First-principles data

QSGW predicts that chalcopyrite CuInS2 has a smallest direct gap from quasiparticle self-consistent GW of 1.43 eV. As measured, it has a band gap of 1.53 eV (bulk).